| formula | symmetry | method | result |
|---|---|---|---|
| La2RuPt | P4/mmm, #123 | r2SCAN | avg. Bader vol. (La) 20.6 Å^3; avg. Bader vol. (Ru) 25.3 Å^3; avg. Bader vol. (Pt) 27.0 Å^3 |
| KTlSeO3 | P-3m1 | r2SCAN | avg. Bader vol. (K) 18.6 Å^3; avg. Bader vol. (Tl) 30.1 Å^3; avg. Bader vol. (Se) 18.5 Å^3; avg. Bader vol. (O) 16.7 Å^3 |
| Hf2FeAg | P4/mmm, #123 | r2SCAN | avg. Bader vol. (Hf) 15.4 Å^3; avg. Bader vol. (Fe) 17.8 Å^3; avg. Bader vol. (Ag) 22.6 Å^3 |
| Zr6MnRu5 | Immm | r2SCAN | avg. Bader vol. (Zr) 13.2 Å^3; avg. Bader vol. (Mn) 17.0 Å^3; avg. Bader vol. (Ru) 21.8 Å^3 |
| C15H18FeLiN | P-1, #2 | r2SCAN+rVV10 | avg. Bader vol. (Li) 3.3 Å^3; avg. Bader vol. (Fe) 10.2 Å^3; avg. Bader vol. (C) 9.9 Å^3; avg. Bader vol. (N) 10.6 Å^3; avg. Bader vol. (H) 6.8 Å^3 |
| C8H18ClLiN2O4 | Fdd2, #43 | r2SCAN+rVV10 | avg. Bader vol. (Li) 2.9 Å^3; avg. Bader vol. (C) 8.2 Å^3; avg. Bader vol. (O) 17.7 Å^3; avg. Bader vol. (N) 8.7 Å^3; avg. Bader vol. (H) 5.8 Å^3; avg. Bader vol. (Cl) 37.0 Å^3 |
| ordered In0.125Ga0.75Al0.125 | P4/mmm, #123 | r2SCAN | avg. Bader vol. (In) 21.3 Å^3; avg. Bader vol. (Ga) 19.0 Å^3; avg. Bader vol. (Al) 14.4 Å^3 |
| Mg10Si3O14F4 | Pnnm | r2SCAN | avg. Bader vol. (Mg) 4.5 Å^3; avg. Bader vol. (Si) 2.8 Å^3; avg. Bader vol. (O) 14.0 Å^3; avg. Bader vol. (F) 13.2 Å^3 |
| Ti2Cu3 | P4/nmm | r2SCAN | avg. Bader vol. (Ti) 11.4 Å^3; avg. Bader vol. (Cu) 14.8 Å^3 |
| ordered Na1.5Li0.5BiO3 | C2/m, #12 | r2SCAN | avg. Bader vol. (Na) 8.3 Å^3; avg. Bader vol. (Li) 3.6 Å^3; avg. Bader vol. (Bi) 15.4 Å^3; avg. Bader vol. (O) 16.6 Å^3 |
| NbPd5Al | P4/mmm, #123 | r2SCAN | avg. Bader vol. (Nb) 12.9 Å^3; avg. Bader vol. (Pd) 18.1 Å^3; avg. Bader vol. (Al) 5.6 Å^3 |
| C10H28ClN5O11S | C2, #5 | r2SCAN+rVV10 | avg. Bader vol. (C) 7.1 Å^3; avg. Bader vol. (H) 4.4 Å^3; avg. Bader vol. (O) 16.3 Å^3; avg. Bader vol. (N) 11.1 Å^3; avg. Bader vol. (S) 3.6 Å^3; avg. Bader vol. (Cl) 35.9 Å^3 |
| CaCoSi3 | Cmmm, #65 | r2SCAN | avg. Bader vol. (Ca) 12.5 Å^3; avg. Bader vol. (Co) 15.8 Å^3; avg. Bader vol. (Si) 18.3 Å^3 |
| Mg11Pd4Au9 | Cmmm, #65 | r2SCAN | avg. Bader vol. (Mg) 5.7 Å^3; avg. Bader vol. (Pd) 23.6 Å^3; avg. Bader vol. (Au) 28.2 Å^3 |
| MgPdPt6 | P4/mmm, #123 | r2SCAN | avg. Bader vol. (Mg) 4.8 Å^3; avg. Bader vol. (Pd) 13.6 Å^3; avg. Bader vol. (Pt) 17.1 Å^3 |
| C14H13NO6Zn | P-1, #2 | r2SCAN+rVV10 | avg. Bader vol. (N) 12.9 Å^3; avg. Bader vol. (H) 4.8 Å^3; avg. Bader vol. (Zn) 10.0 Å^3; avg. Bader vol. (C) 9.5 Å^3; avg. Bader vol. (O) 16.4 Å^3 |
| Y2MgPd2 | Immm, #71 | r2SCAN | avg. Bader vol. (Y) 17.4 Å^3; avg. Bader vol. (Mg) 8.7 Å^3; avg. Bader vol. (Pd) 32.9 Å^3 |
| YCr2Fe10 | Immm | r2SCAN | avg. Bader vol. (Y) 14.2 Å^3; avg. Bader vol. (Cr) 12.2 Å^3; avg. Bader vol. (Fe) 13.4 Å^3 |
| NbRuGa | P63/mmc, #194 | r2SCAN | avg. Bader vol. (Nb) 13.8 Å^3; avg. Bader vol. (Ru) 18.1 Å^3; avg. Bader vol. (Ga) 13.4 Å^3 |
| Cu2IrGa | F-43m, #216 | r2SCAN | avg. Bader vol. (Cu) 10.8 Å^3; avg. Bader vol. (Ir) 18.8 Å^3; avg. Bader vol. (Ga) 11.0 Å^3 |
| MnInAlF6 | P312, #149 | r2SCAN+U | avg. Bader vol. (Mn) 10.6 Å^3; avg. Bader vol. (In) 31.1 Å^3; avg. Bader vol. (Al) 3.0 Å^3; avg. Bader vol. (F) 15.8 Å^3 |
| C5H14Cl4N3Sb | P-1, #2 | r2SCAN+rVV10 | avg. Bader vol. (N) 12.6 Å^3; avg. Bader vol. (H) 6.0 Å^3; avg. Bader vol. (Sb) 20.8 Å^3; avg. Bader vol. (C) 8.2 Å^3; avg. Bader vol. (Cl) 32.4 Å^3 |
| ScRu2Al | P4/mmm, #123 | r2SCAN | avg. Bader vol. (Sc) 9.2 Å^3; avg. Bader vol. (Ru) 21.4 Å^3; avg. Bader vol. (Al) 7.0 Å^3 |
| Na4CdTl3 | P-4m2, #115 | r2SCAN | avg. Bader vol. (Na) 10.8 Å^3; avg. Bader vol. (Cd) 36.2 Å^3; avg. Bader vol. (Tl) 41.6 Å^3 |